Simulation summary

Calculations on Li3UN3 (Pm-3m) with HSE06 yield a magnetic moment of 0.00 μ_B/atom.